Computed values

## silicon(IV) oxide (SiO₂) (space group P6₃22, #182)
CHGNet 0.3.0 (machine-learned potential) results
unit-cell volume: 194.1 Å³
number of atoms in the cell: 12

## Nb₄VC₃ (space group P6₃/mmc, #194)
MACE-MPA-0 (machine-learned potential) results
unit cell volume (Z = 2): 208.4 Å³

## Ba2ThAs2Se (space group R-3m)
r2SCAN+rVV10 results
cell volume (hexagonal axes, 18 atoms): 588.8 Å³

## Ba₄As₂Se (space group Pnma, #62)
r2SCAN meta-GGA results
unit cell volume (Z = 4): 1079 Å³

## Hf₅Ge₃ (space group P6₃/mcm, #193)
DFT (PBEsol) results
cell volume (16 atoms): 297.1 Å³

## Rb₂LiScCl₆ (space group Fm3̄m, #225)
r2SCAN+rVV10 results
unit-cell volume: 1002 Å³
number of atoms in the cell: 40

## BaMg₂Bi₂ (space group Fmmm, #69)
HSE06 hybrid DFT results
unit-cell volume (20 atoms): 646.8 Å³

## PtAg2H2 (space group Cmcm)
r2SCAN+D4 results
volume of the conventional unit cell: 241.2 Å³
number of atoms in the cell: 20

## Zr₄Ni₅Sn₄ (space group R3m, #160)
DFT (PBE) results
unit cell volume (hexagonal axes): 714.1 Å³
number of atoms in the cell: 39

## In2B2N3As (space group Pmm2)
rVV10 results
volume of the unit cell (8 atoms): 138.7 Å³

## Y10RuAl3 (space group P63/mmc)
r2SCAN meta-GGA results
volume of the conventional unit cell: 769.4 Å³
number of formula units Z: 2

## Pt3Pd4NiSi8 (space group Pm)
DFT-LDA results
unit cell volume: 226.8 Å³
number of atoms in the cell: 16

## rock-salt SrSe (space group Fm-3m)
DFT (PBEsol) results
volume of the unit cell (Z = 4): 238.9 Å³
volume per atom: 29.86 Å³

## Ni₅Mo₇O₂₆ (space group P2, #3)
r2SCAN+U+rVV10 results
volume of the conventional unit cell (Z = 1): 448.0 Å³

## Co₂NbOsO₇ (space group Cc, #9)
PBE+U results
volume of the conventional unit cell: 578.6 Å³
number of formula units Z: 4
volume per atom: 13.15 Å³

## Be3BN3 (space group R3c)
r2SCAN meta-GGA results
cell volume (hexagonal axes): 321.7 Å³
number of atoms in the cell: 42